DFT results

Formula; Space group; System; Theory; Remark; Result; measured
hexagonal BaBr2; P-62m; -; r2SCAN and r2SCAN+rVV10; -; static dielectric constant ε_0 10.2; -
GeSe2; I-42d; -0.5% biaxial strain in the (110) plane; DFT (LDA); doubtful: it relaxed to a cell whose proportions differ from the given one's by over 8%; volume 25.1 A^3/atom; -
ReVSe4; Cm; -; PBEsol+DMFT; -; "largest long-lived d-shell local moment in the paramagnetic state 0.121 μB; maximum short-time (τ = 0) d-shell moment 1.781 μB; quasiparticle mass enhancement factor m*/m_b 1.107"; -
IrY3Mg3Si2; P-62m; -; DFT (r2SCAN); -; ΔH_f -0.72 eV atom⁻¹; -
TiBa4N4; P-1; N vacancy defect (Vac_{N}), site 2i at 0.08 0.64 0.14, in equilibrium with the phases into which the crystal would decompose; r2SCAN with HSE06 band edges; further charges may be stable; "formation energy in the +2 charge state with the Fermi level at the valence band maximum -0.24 eV; formation energy in the +1 charge state with the Fermi level at the valence band maximum 0.46 eV; formation energy in the 0 charge state with the Fermi level at the valence band maximum 2.12 eV"; -
Co3MnZrSc; R3m; -; DFT (r2SCAN); -; volume 14.2 A^3/atom; -
CdSe; P42/mnm; -; DFT (r2SCAN); doubtful; static dielectric constant ε_0 9.3; CdSe (P63mc): static permittivity 10 (labelled high frequency)
C6H5BrN2O2; Pna21; -; r2SCAN+rVV10; -; "formation energy relative to the convex hull 436 meV per atom; E_coh 4.77 eV atom⁻¹; theoretical density 2.08 g/cm3"; -